Compound & Space group & Case & Functional & Result & experimental value \\
\hline
triclinic K2PbCoCl6 & P-1, No. 2 & - & r²SCAN+U+rVV10 & magnitude of the spin contribution to the cobalt magnetic moment in the presence of SOC 2.67 μ_B & - \\
HfZrSi & Fmmm & spin-orbit: if heavy & the Boltzmann equation for a metal (on r²SCAN's electron-phonon coupling, with PBEsol's spin-orbit correction) & phonon-limited electrical resistivity at 300 K (r2SCAN, including any spin-orbit correction) 23.28 μΩ·cm; minimum eigenvalue of the electron-phonon resistivity tensor ρe-ph at 300 K 14.18 μΩ·cm; ratio of the largest to the smallest principal resistivity 2.46; electron MFP at 300 K (r²SCAN, incl. SOC correction if any) 9.7 nm; r2SCAN Drude scattering time τ of electrons at 300 K, including any SOC correction 17.9 fs; r2SCAN resistivity of a square wire of width 8 nm at 300 K, including any spin-orbit correction 22.8 μΩ·cm & - \\
orthorhombic CuCNH2S2 & P212121, No. 19 & - & r²SCAN & E_hull 93 meV per atom; E_coh per atom 3.98 eV atom⁻¹; ρ_calc 2.76 g/cm^3 & - \\
4H-ZnS & P63mc, No. 186 & iron replacing zinc (Fe_Zn), site 2a at 0 0 0 & r²SCAN with HSE06 band edges & (+/0) CTL above the VBM 1.09 eV; (+/0) CTL below the CBM 2.31 eV; (0/−) CTL above the VBM 2.88 eV; (0/−) CTL below the CBM 0.52 eV & ZnS (phase not stated): defect level above the valence band 1.75 eV (for Fe, single donor (0/+)) \\
tetragonal Ni4Pt5 & I4/mmm, No. 139 & - & r²SCAN & μ0M 0.53 T; degree of spin polarisation at the Fermi energy -72 % & - \\
MgSb2Se2S2 & P63mc & - & r²SCAN+rVV10 & modulus of rigidity (G) 23 GPa; Young's modulus 58 GPa & - \\
trigonal Li2Pd3Ge & P-3m1, No. 164 & - & r²SCAN & first-neighbor distance r(Li–Pd) 2.55 angstrom; first-neighbor distance r(Pd–Ge) 2.56 angstrom & - \\
monoclinic Ba5Ru2O9(O2) & C2/c, No. 15 & - & r²SCAN & one-dimensional r.m.s. amplitude of vibration of barium atoms at 298 K 0.093 angstrom; one-dimensional r.m.s. amplitude of vibration of ruthenium atoms at 298 K 0.068 angstrom; one-dimensional r.m.s. amplitude of vibration of oxygen atoms at 298 K 0.124 angstrom & - \\
monoclinic V3O7(OH) & P21/m, No. 11 & - & HSE & theoretical energy gap 3.38 eV & - \\
CsRbV2O6 & C2/c & - & r²SCAN & E_hull 18 meV per atom; E_coh per atom 5.31 eV atom⁻¹; ρ_calc 3.51 g/cm^3 & - \\
orthorhombic Hf3Co6Al2In & Immm, No. 71 & - & r²SCAN & total magnetic moment per atom 0.25 μ_B/atom & - \\
monoclinic CoMn(PO4)2 & P21/m, No. 11 & - & r²SCAN+U & bulk elastic modulus 67 GPa & - \\